Computed values

YScSi2O7 (C2) by GGA-PBEsol => cell volume (Z = 2) 266.8 Å³, volume per atom 12.13 Å³
tetradymite-type Hf$_{2}$PTe$_{2}$ (R$\bar{3}$m) by BEEF-vdW => unit cell volume (hexagonal axes, Z = 3) 384.3 Å³